Computed values

[r2SCAN+rVV10] C4H7N3O3 (space group P21/c, monoclinic): energy above hull = 403 meV/atom, cohesive energy = 4.36 eV/atom, density = 1.63 g/cm³
[r2SCAN+rVV10] As0.33Se0.53S0.14 glass (remark: a learned potential made the glass): harmonic heat capacity (100 K) = 0.237 J/(g K), harmonic heat capacity (150 K) = 0.284 J/(g K), harmonic heat capacity (200 K) = 0.309 J/(g K), harmonic heat capacity (250 K) = 0.322 J/(g K), harmonic heat capacity (300 K) = 0.330 J/(g K), harmonic heat capacity (400 K) = 0.339 J/(g K)
[r2SCAN+rVV10] Mg2CdO3 (space group P-3m1), at 6 GPa: computed smallest direct gap = 3.014 eV
[r2SCAN+rVV10 with HSE06 band edges] aluminum bismuth antimonide Al2BiSb (space group I-42d, tetragonal), Bi-on-Sb antisite defect, at the allowed chemical potentials that minimize its formation energy: formation energy with Fermi level in mid gap = 0.23 eV
[r2SCAN+rVV10] RbAu3S2 (space group P-3m1): vibrational free energy (50 K) = 23 meV/atom, vibrational free energy (100 K) = 13 meV/atom, vibrational free energy (200 K) = -19 meV/atom, vibrational free energy (298 K) = -62 meV/atom, vibrational free energy (600 K) = -237 meV/atom, vibrational free energy (1000 K) = -529 meV/atom
[r2SCAN+rVV10] ZnSnAs2 (100) (I-42d)/AlInP2 (001) (P-4m2) [zincblende (100)] heterojunction, coincidence cell 4 (remark: not checked against measurements): valence offset (film less substrate) = 0.75 eV, conduction offset (film less substrate) = -0.78 eV
[DFT-PBEsol] GeSiCSn (space group I212121, orthorhombic), uniaxial [010] strain of +2%: energy relative to the unstrained cell = 3.018 meV/atom, uniaxial stress, positive in tension = 2.801 GPa
[DFT-PBEsol] Hf-Zr-Mg compound HfZr2Mg3 (space group I4/mmm, tetragonal), (110) in-plane biaxial strain of -3%: volume = 20.9 Å³/atom